Simulation summary

1. La2PdTi3O10 (I-4m2): SevenNet-0 (machine-learned potential) cell volume V 404.4 Å³, number of atoms in the cell 32
2. ReOs₃Ir₃ (Pbcm, #57): r²SCAN cell volume V 395.9 Å³, number of formula units Z 4, volume per atom 14.14 Å³
3. YPtAl (Pnma, #62): MACE-MPA-0 (machine-learned potential) cell volume V 238.6 Å³, number of atoms in the cell 12
4. MgHgZn₂S₄ (P-4m2, #115): HISS cell volume V 173.3 Å³, number of atoms in the cell 8, volume per atom 21.67 Å³